Computed values

r2SCAN+DMFT at 600 K with a fixed double counting, paramagnetic, with an assumed rate for phonons gives V3Mn3Si2 (R3m) (double counting: fixed, bands: r2scan, kelvin: 600) (remark: with mostly assumed scattering) a DMFT-calculated specific electrical resistance at 600 K of 140 micro-ohm cm.
r2SCAN + SOC gives NiRh₃ (Pmmm) a m_orb(Ni) for M ∥ a of 0.046 Bohr magnetons.
DFT (r2SCAN) predicts that Cu₂HgSiSe₄ (I4̄2m) (absolute temperature 300 K) has an upper cut-off frequency enclosing 50% of the integrated spectral thermal conductivity κ(ω) of 22 cm⁻¹ and an upper cut-off frequency enclosing 90% of the integrated spectral thermal conductivity κ(ω) of 75 cm⁻¹.
DFT (r2SCAN) gives MnAu₂Sn₆ (Immm) an elastic stiffness C11 of 88.4 GPa, an elastic stiffness C12 of 50.1 GPa, an elastic stiffness C13 of 60.0 GPa, an elastic stiffness C22 of 99.1 GPa, an elastic stiffness C23 of 51.1 GPa and an elastic stiffness C33 of 80.5 GPa.
rev-vdW-DF2 predicts that SnO (Pca2₁) (uniaxially strained by +1.5% along [100]) has an electron effective mass m* of 0.54 mₑ.
r2SCAN+rVV10 predicts that Ba₆IrPd (C2/m) has a shear modulus of 8.3 GPa, an E-modulus of 20.6 GPa, a Poisson ratio of 0.24, a crystallographic density Dx of 4.83 g/cm³, a bulk modulus of 12.4 GPa and an elastic anisotropy (universal index) of 0.69.
the RPA on formation and cohesion (on r2SCAN's orbitals) predicts that antiperovskite Ni₃CdN has an E_coh (RPA) of 3.79 eV atom⁻¹ and an ACFDT-RPA formation energy of -0.078 eV atom⁻¹.
r2SCAN with HSE06 band edges predicts that interstitial H in Mg8B5N10I (Imma) (in the growth that favours it most) has a defect formation energy ΔHD,q (q = +1, EF = EV) of -0.90 eV, a defect formation energy ΔHD,q (q = 0, EF = EV) of 2.87 eV and a defect formation energy ΔHD,q (q = -1, EF = EV) of 4.75 eV.
DFT (r2SCAN) gives Ca₈PdGa₂ (C2/m) an optical absorption per unit volume of a small spherical particle in water between 400 and 700 nm of 31 μm²/μm³ and an optical absorption per unit volume of a small spherical particle in water between 700 and 1350 nm of 6.9 μm²/μm³.
r2SCAN+rVV10 predicts that Ca₂Bi₂Se₅ (P3̄m1) has a volume per atom of 28 Å³/atom.
DFT (r2SCAN) predicts that La₂Ir₅Ga₄ (Fmmm) has an ε′(633 nm) of -0.20 and an ε″(633 nm) of 13.
hybrid DFT (HSE06) gives K₂NaSbO₄ (I4̄) a theoretical direct band gap of 4.533 eV.
DFT (r2SCAN) predicts that the (331) surface of Cd2Nb2O7 (Fd-3m) (remark: may be polar) has a surface formation energy of 1.3 J/m2.
DFT (r2SCAN) gives Cu₂AgGa (Pmmn) a width of the photon-energy range with hyperbolic dispersion of 0.00 eV and an average interband contribution to Im(ε) in the 800–2500 nm range of 26.
DFT (r2SCAN) gives LiSrGaN₂ (C2/m) an rms displacement of Li along the a axis at 298 K of 0.097 Å, a b-axis RMS displacement of Li at 298 K of 0.106 Å, a square root of the c-axis mean-square displacement (MSD) of Li at 298 K of 0.118 Å, an rms displacement of Sr along the a axis at 298 K of 0.084 Å, a b-axis RMS displacement of Sr at 298 K of 0.099 Å and a square root of the c-axis mean-square displacement (MSD) of Sr at 298 K of 0.081 Å.
DFT (r2SCAN) predicts that K₂Ga₂Sb₂O₇ (P3̄m1) has an occupation n_5s per Sb atom of 1.4, an occupied Sb 5s band centre relative to the VBM of -5.77 eV, an occupation n_5p per Sb atom of 1.6, an occupied Sb 5p band centre relative to the VBM of -2.73 eV, an occupation n_2p per O atom of 5.0 and an occupied O 2p band centre relative to the VBM of -2.05 eV.
HSE06+D3(BJ) gives orthorhombic CuGeO₃ (+1.5% [001]/[100] shear strain) a total magnetic moment per atom of 0.2 μ_B/atom.
B3LYP gives PtWO₄ (P2₁/m) (ISPIN = 1) a theoretical band gap of 1.9 eV.
rev-vdW-DF2 predicts that Ge2Bi2S2Te3 (R3m) (+0.8% biaxial strain in the (0001) plane) has an electron effective mass m* of 0.21 mₑ.
r2SCAN+rVV10 gives CsErZnSe₃ (Cmcm) a one-dimensional r.m.s. amplitude of vibration of cesium atoms at 298 K of 0.146 Å, a one-dimensional r.m.s. amplitude of vibration of erbium atoms at 298 K of 0.101 Å, a one-dimensional r.m.s. amplitude of vibration of zinc atoms at 298 K of 0.115 Å and a one-dimensional r.m.s. amplitude of vibration of selenium atoms at 298 K of 0.103 Å.
hybrid DFT (HSE06) gives HfZr₃C₄ (I4/mmm) a near-Fermi-level density of states (DOS, window half-width ≈ 0.2 eV) of 0.085 states/eV per atom.
DFT (r2SCAN) gives Sc₅Ag₄Au (P4/mmm) a ⟨V_Bader⟩(Sc) of 11.9 Å3, a ⟨V_Bader⟩(Ag) of 27.5 Å3 and a ⟨V_Bader⟩(Au) of 28.7 Å3.
hybrid DFT (HSE06) predicts that Ba₂CaIn₂O₆ (I4/mmm) has a theoretical Eg^dir of 3.10 eV and a theoretical band gap including spin-orbit coupling of 2.29 eV.
r2SCAN+rVV10 gives CsScNpS₅ (Cmcm) a first-neighbor distance r(S–S) of 2.08 Å, a nearest-neighbour bond length d(Sc–S) of 2.56 Å, a nearest-neighbour bond length d(Np–S) of 2.75 Å and a nearest-neighbour bond length d(Cs–S) of 3.49 Å.